Simulation summary

* ZnSn0.625Ge0.375P2 (I-42d), random solid solution: r2SCAN mixing enthalpy ΔH_mix 9.6 meV per atom, interaction parameter Ω 0.164 eV per shared site, crystallographic density D_x 4.40 g/cc, relative excess volume V^E/V_Vegard 0.1 %
* half-Heusler SnAuTm, n-type carriers: r²SCAN+SOC (remark: The undoped crystal's own electrons and holes change the coefficient by 10 μV/K or more up to 10²⁰ per cm³ at 300 K, up to 10²⁰ at 600 K and up to 10²⁰ at 900 K, and the second set's often at heavier doping and lower temperature too. Those values hang on the overlap, and on giving electrons and holes the same relaxation time. r2SCAN can close a real gap. In the DFT code and without spin-orbit coupling, HSE06 gives these bands a gap of 0.19 eV) peak τ-scaled power factor σS²/τ at 600 K under the constraint abs(S) ≥ 100 μV K⁻¹ 32 ×10¹⁰ W/(m K² s), peak τ-scaled power factor σS²/τ at 900 K under the constraint abs(S) ≥ 100 μV K⁻¹ 56 ×10¹⁰ W/(m K² s)